formula; space group; functional; remark; result; experimental value
WV2C; Cmcm; MS-B86bl; doubtful: it includes the strain energy of another functional's geometry; energy of formation -0.26 eV/atom; -
ZrS2; P6_3mc; rVV10; -; "lowest optical phonon at the zone centre (negative if imaginary) 22.92 cm⁻¹; lattice thermal conductivity across the c axis at 300 K 11.20 W/(m K)"; ZrS2 (P-3m1): thermal conductivity = 2.22 W/(m K)
columbite CoNb2O6; -; r²SCAN+U; -; "shear modulus 70.6 GPa; Young's modulus 185 GPa; Poisson ratio 0.31; density 5.52 g/cm³; hydrostatic bulk modulus 161 GPa; universal anisotropy index 0.17"; density = 5.56 g/cm³
K2Zn(SO4)2·6H2O Tutton salt; -; HSE; -; "calculated least direct gap 6.93 eV; calculated band gap with spin-orbit coupling 6.93 eV"; -
amorphous Al57Si43 oxide; -; r²SCAN+rVV10; "a learned potential made the glass; this method failed its lab check; its conductivities tend to be low"; Allen-Feldman thermal conductivity (600 K) 1.33 W/(m K); -
Mg3NiO4; Pm-3m; r²SCAN+U; -; net moment 0.00 μB/atom; -
Cs2Na2TiTe4; C222; r²SCAN+rVV10 shifted to the HSE06 gap; -; "calculated onset above band gap 0.22 eV; onset of direct absorption at 10 per μm 2.66 eV; direct absorption at 589 nm 0.00 per μm; efficiency of an ideal solar cell 0.5 μm thick by direct absorption 16.1 %"; -
Sr2Nb2O7; C2/m; r²SCAN; doubtful; mean electron mass 2.19 m_e; -